Simulation summary

GAM run on Ni6InSn (P-6m2) finished: unit-cell volume = 105.0 Å³, number of formula units Z = 1